DFT results

Q: What does r²SCAN give for α-Cu3V2O8 (P-1)?
A: The largest spin moment within a sphere is 0.67 μB.

Task: estimate the r2SCAN+rVV10 result for K₃ScPu₂S₆ (C2/m, no. 12).
Answer: largest spin moment within a sphere 4.71 μB

Q: What does r2SCAN+U give for CaNiVO(PO₄)₂ (Pnma, no. 62)?
A: The largest spin moment within a sphere is 1.71 μB and the best other order less best altermagnet is -0.9 meV per magnetic atom.

Task: estimate the r²SCAN result for Ca₂Ru₂O₇ (Ima2, no. 46).
Answer: largest spin moment within a sphere 1.49 μB and best other order less best altermagnet -4.8 meV per magnetic atom